DFT results

When neutral V_Cu in Cu3PS4 (copper(I) tetrathiophosphate) in Pmn2_1, orthorhombic (2a site (0, 0.15, 0), Cu-rich conditions) is calculated with r²SCAN, the defect formation enthalpy ΔHf is 0.37 eV. We ran r²SCAN on neutral V_Mg in Li3Mg5PbBi3 in R3m, rhombohedral (μ_Mg at the Mg-rich limit) and found that its defect formation enthalpy ΔHf is 1.31 eV.